First-principles data

* α-quartz germanium dioxide (P3_121, trigonal), defect pair of Al at the Ge position and a H interstitial defect (Al_{Ge}–H_{i}): hybrid DFT (HSE06) binding energy of the complex (Al_{Ge}^{0} + H_{i}^{+1} -> (Al_{Ge}–H_{i})^{+1}, positive = bound) 0.44 eV, binding energy of the complex (Al_{Ge}^{-1} + H_{i}^{+1} -> (Al_{Ge}–H_{i})^{0}, positive = bound) 1.28 eV
* beta-beryllium nitride: DFT (r2SCAN) m*_DOS (electrons) 0.76 m_e, N_c at 300 K 1.7e+19 cm⁻³, energy difference between the first and second conduction bands 1.72 eV, hole mass 1.2 m_e, hole DOS mass m_dh 2.0 m_e, N_V (300 K) 7.2e+19 cm⁻³
* ZrPtSn (F-43m), -3% uniaxial strain along [001]: PBEsol on HSE06 bands + spin-orbit coupling one-third of the trace of the electron mobility tensor at 300 K 94.82 cm²/(V s), μ_n (∥ stress, 300 K) 70.62 cm²/(V s), electron mobility μ_e at 300 K averaged over directions normal to the stress axis 106.9 cm²/(V s), direction-averaged hole drift mobility at 300 K 239.6 cm²/(V s), hole mobility parallel to the applied stress at 300 K 281.5 cm²/(V s), average hole mobility perpendicular to the stress at 300 K 218.6 cm²/(V s)
* C12H14CuN4O4 (Fdd2): hybrid DFT (HSE06) computed smallest valence-to-conduction band separation at the same k-point 4.29 eV
* TiFeGe (P-62m, hexagonal): DFT (r2SCAN) volumetric mass density 6.93 g/cm3, decomposition energy ΔE_d (compound minus competing phases) 17 meV/atom, cohesive energy (E_coh) 4.91 eV per atom, DOS at the Fermi level 0.51 per eV per atom
* MgTiZn2 (P4/mmm), Hg substituting for Zn, 1 in 16: DFT (PBEsol) energy of substitution 0.01 eV
* Ni4SnSiO8 (F-43m), at 8 GPa: DFT (r2SCAN) max. atomic spin moment m_s 1.662 μB
* NaCl-type ytterbium arsenide: revPBE G_iso 26.8 GPa, tensile modulus (isotropic) 68.9 GPa, effective isotropic Poisson ratio 0.286, elastic constant C11 130 GPa, elastic constant C12 15.7 GPa, elastic constant C13 15.7 GPa; vs measured: C11 250.5 GPa (NaCl structure, single crystal, Brillouin scattering), C12 147.8 GPa (NaCl structure, single crystal, Brillouin scattering)
* magnesium thioaluminate (MgAl2S4) (R-3m, rhombohedral), positive charge carriers (holes): r2SCAN + spin-orbit coupling Seebeck coefficient at 900 K and a carrier concentration of 1e+18 cm⁻³ 762 μV/K, Seebeck coefficient at 900 K and a carrier concentration of 1e+19 cm⁻³ 564 μV/K, Seebeck coefficient at 900 K and a carrier concentration of 1e+20 cm⁻³ 366 μV/K, Seebeck coefficient at 900 K and a carrier concentration of 1e+21 cm⁻³ 169 μV/K
* SrCu2S2 (I41/amd): DFT (r2SCAN) absolute value of the nuclear quadrupole coupling constant of copper 55.9 MHz, highest ν_NQR(Cu) 28.0 MHz, EFG V_zz (S) -3.73 ×10²¹ V/m², sulfur electric field gradient (EFG) asymmetry parameter 0.04, absolute value of the nuclear quadrupole coupling constant of sulfur 6.26 MHz, highest ν_NQR(S) 3.13 MHz
* CrPdPt6 (P4/mmm): DFT (r2SCAN) electronic DOS at the Fermi energy 1.25 per eV per atom
* Li2CdSiS3Te (Cm): hybrid DFT (HSE06) volume per atom 22.7 Å3/atom